Within DD-RSH-CAM, the As vacancy in Na₃Cd₂AsO₆ (space group C2/m, No. 12) (remark: further charges may be stable) is found to have a transition level above valence band (-2/-4) of 3.46 eV, a transition level below conduction band (-2/-4) of 1.11 eV, a transition level above valence band (-4/-5) of 4.53 eV and a transition level below conduction band (-4/-5) of 0.04 eV.
Within r2SCAN with HSE06 band edges, Si on N's site in Sr(SCN)2 (space group C2/c) is found to have a transition level above valence band (+3/+2) of 0.57 eV, a transition level below conduction band (+3/+2) of 4.44 eV, a transition level above valence band (0/-1) of 3.04 eV and a transition level below conduction band (0/-1) of 1.97 eV.
Within r2SCAN with HSE06 band edges, Al substituting for Mg in magnesium boron nitride (Mg₃BN₃) (space group P4/mmm, No. 123) (site 1a at 0 0 0) is found to have a transition level above valence band (+1/0) of 1.24 eV and a transition level below conduction band (+1/0) of 0.02 eV.
Within r²SCAN, C substituting for Al in melt-quenched amorphous Al₂HfO₅ (mean over sites) (remark: the same calculation in HSE06 failed its lab check; a learned potential made the glass) is found to have a transition level above valence band (+1/0) of 3.64 eV, a transition level above valence band (0/-1) of 2.25 eV and a transition level above valence band (+1/-1) of 2.95 eV.
Within r2SCAN+rVV10 with HSE06 band edges, vanadium substituting for Pb in litharge (lead(II) oxide) (remark: further charges may be stable) is found to have a transition level above valence band (+2/+1) of 0.82 eV, a transition level below conduction band (+2/+1) of 1.07 eV and a transition level above valence band (+1/0) of 1.75 eV.
The Sr vacancy in Sr₂GaNbO₆ (space group I4/m, No. 87) was studied in HSE06, where its transition level above valence band (0/-2) equals 0.76 eV and its transition level below conduction band (0/-2) equals 4.20 eV.
N on the O site in ZnGaON (space group Pca2₁, No. 29) was studied in HSE06 (remark: further charges may be stable), where its transition level above valence band (0/-1) equals 0.86 eV and its transition level below conduction band (0/-1) equals 1.82 eV.
Within r2SCAN with HSE06 band edges, Zn vacancy in Zn4V2O9 (space group P21) (site 2a at 0.26 0.38 0.74) (remark: further charges may be stable) is found to have a transition level above valence band (+2/0) of 0.73 eV, a transition level below conduction band (+2/0) of 3.26 eV, a transition level above valence band (0/-2) of 1.07 eV and a transition level below conduction band (0/-2) of 2.92 eV.
Within r2SCAN+rVV10 with HSE06 band edges, F substituting for Te in CdZn₄Te₄Se (space group Imm2, No. 44) (site 4d at 0 0.3 0.28) is found to have a transition level above valence band (+1/-1) of 1.32 eV and a transition level below conduction band (+1/-1) of 0.71 eV.
Within HSE06, B substituting for Mg next to H at an interstitial site in periclase (magnesium oxide) (remark: at or just beyond a band edge in HSE06) is found to have a transition level above valence band (0/-2) of 6.66 eV and a transition level below conduction band (0/-2) of -0.12 eV.
Within HSE06, Pd substituting for Al in 2H-aluminum nitride is found to have a transition level above valence band (-1/-2) of 3.55 eV, a transition level below conduction band (-1/-2) of 2.05 eV, a transition level above valence band (-2/-3) of 4.39 eV and a transition level below conduction band (-2/-3) of 1.21 eV.
Ce on Hf's site in HfS2 (space group P63/mmc) was studied in HSE06, where its transition level above valence band (0/-1) equals 1.49 eV and its transition level below conduction band (0/-1) equals 0.39 eV.
Te on Cd's site in Cd4TeSe3 (space group P-43m) was studied in HSE06, where its transition level above valence band (+2/+1) equals 0.46 eV, its transition level below conduction band (+2/+1) equals 0.96 eV, its transition level above valence band (+1/0) equals 0.64 eV and its transition level below conduction band (+1/0) equals 0.78 eV.
Within r2SCAN+rVV10 with HSE06 band edges, Dy substituting for Te in TeSe₂ (space group R-3m, No. 166) (remark: 4f levels left out) is found to have a transition level above valence band (0/-1) of 0.00 eV and a transition level below conduction band (0/-1) of 0.41 eV.
Within HSE06, Nb substituting for W in Sr₃WN₄ (space group Pmn2₁, No. 31) is found to have a transition level above valence band (+2/0) of 0.40 eV, a transition level below conduction band (+2/0) of 2.73 eV, a transition level above valence band (0/-1) of 0.68 eV and a transition level below conduction band (0/-1) of 2.45 eV.
Within r2SCAN with HSE06 band edges, H at an interstitial site in Ag₂Ga₂SeS₃ (space group C2, No. 5) is found to have a transition level above valence band (+1/-1) of 1.64 eV and a transition level below conduction band (+1/-1) of 0.39 eV.
Within DD-RSH-CAM, a native La interstitial in LaYTe₃ (space group Cmcm, No. 63) (remark: further charges may be stable) is found to have a transition level above valence band (+3/+2) of 0.41 eV, a transition level below conduction band (+3/+2) of 0.20 eV, a transition level above valence band (+2/+1) of 0.52 eV, a transition level below conduction band (+2/+1) of 0.09 eV, a transition level above valence band (+1/0) of 0.59 eV and a transition level below conduction band (+1/0) of 0.02 eV.
F substituting for Te in Ge₄TeSe₃ (space group R3m, No. 160) was studied in r2SCAN+rVV10 with HSE06 band edges (remark: further charges may be stable), where its transition level above valence band (+1/-1) equals 0.34 eV and its transition level below conduction band (+1/-1) equals 0.03 eV.
Within HSE06, a native Sr interstitial in Ba₅SrO₆ (space group C2/m, No. 12) (remark: further charges may be stable) is found to have a transition level above valence band (+2/+1) of 3.47 eV, a transition level below conduction band (+2/+1) of 0.01 eV, a transition level above valence band (+1/0) of 3.48 eV and a transition level below conduction band (+1/0) of 0.00 eV.
Hg on Ge's site in Ag4HgGe2S7 (space group Cc) (site 4a at 0.35 0.33 0.78) was studied in HSE06, where its transition level above valence band (+1/0) equals 0.26 eV, its transition level below conduction band (+1/0) equals 1.37 eV, its transition level above valence band (0/-2) equals 0.63 eV and its transition level below conduction band (0/-2) equals 0.99 eV.
C substituting for O next to Na at an interstitial site in α-quartz silica was studied in HSE06 (remark: C_O–Na_i(+1) is lower with its parts further apart), where its transition level above valence band (+1/0) equals 3.50 eV and its transition level below conduction band (+1/0) equals 4.28 eV.
A native Zr interstitial in Ca₂ZrO₄ (space group Pbam, No. 55) was studied in r2SCAN with HSE06 band edges (remark: further charges may be stable), where its transition level above valence band (+1/0) equals 4.84 eV and its transition level below conduction band (+1/0) equals 0.63 eV.
Cu vacancy in Cu2Ga2Se3S (space group C2) was studied in HSE06, where its transition level above valence band (0/-1) equals 0.05 eV and its transition level below conduction band (0/-1) equals 1.49 eV.
Within DD-RSH-CAM, the O vacancy in barium disilicate (BaSi₂O₅) (space group Pnma, No. 62) (site 8d at 0.09 0.04 0.76) (remark: further charges may be stable) is found to have a transition level above valence band (+2/0) of 5.35 eV and a transition level below conduction band (+2/0) of 3.79 eV.